| Compound | Space group | System | Theory | Heat-carrier mean free path (median) [nm] | Median heat-carrier speed [km/s] | Median τ of heat-carrying phonons [ps] |
|---|---|---|---|---|---|---|
| orthorhombic BaCuTe$_{2}$O$_{7}$ | Ama2 | for T = 600 K | r²SCAN | 16 | 2.6 | 5.4 |